Computed values

Calculations on intermetallic KHg2 [P6/mmm] with r²SCAN yield a magnetic moment per formula unit of 0.00 μB.